Crystal  Space group  Theory  Total spin moment [μB/formula unit]
PtSeSn  Pca2<sub>1</sub>  DFT-r2SCAN  0.00